Simulation summary

MACE-MPA-0 (machine-learned potential) predicts that LaRh2InSn (space group I4mm) has a unit cell volume (Z = 2) of 229.2 Å³. r2SCAN+rVV10 gives MgLaAgSi2 (space group I-4m2) a conventional cell volume (10 atoms) of 202.1 Å³. PBEsol gives CuNbS2 (space group R3m) a unit cell volume (hexagonal axes, 48 atoms) of 776.6 Å³ and a volume per atom of 16.18 Å³. PET-OMAD-S (machine-learned potential) predicts that ordered AlP0.5Sb0.5 (space group P3m1) has a conventional cell volume of 97.85 Å³ and a number of atoms in the cell of 4. r2SCAN gives RuCoSi4 (space group P4/mmm) a unit cell volume (Z = 1) of 81.60 Å³. r2SCAN gives Ba2Pd6GaAs (space group R-3m) a unit cell volume (hexagonal axes, 30 atoms) of 657.6 Å³. r2SCAN+U gives VO2 (space group Fd-3m) a cell volume of 543.8 Å³, a number of atoms in the cell of 24 and a volume per atom of 22.66 Å³. r2SCAN gives NaAsTeO5 (space group P-1) a conventional cell volume (16 atoms) of 231.2 Å³ and a volume per atom of 14.45 Å³. PET-MAD-S 1.6+D3(BJ) (machine-learned potential) gives FrTl2NbS4 (space group I-42m) a unit cell volume (Z = 2) of 502.7 Å³ and a volume per atom of 31.42 Å³. PBE+D3(BJ) gives cubic Ag2O a volume of the conventional unit cell of 109.0 Å³, a number of formula units Z of 2 and a volume per atom of 18.16 Å³. r2SCAN gives Sc3Nb2N6 (space group C2/m) a unit cell volume (22 atoms) of 257.0 Å³. rev-vdW-DF2 gives Al2Ga4Te3S3 (space group Cm) a volume of the unit cell of 616.7 Å³ and a number of atoms in the cell of 24. PBE gives BaCa2Bi2 (space group P-3m1) a unit-cell volume (Z = 1) of 211.9 Å³. PBE+D3 gives InGaSe2 (space group P-6m2) a volume of the conventional unit cell of 222.2 Å³ and a number of atoms in the cell of 8. PBE gives MgCN2 (space group P4_2/mmc) a volume of the conventional unit cell (Z = 2) of 167.7 Å³. r2SCAN predicts that BeZnPb2P2As2 (space group P1) has a unit cell volume of 188.8 Å³ and a number of atoms in the cell of 8.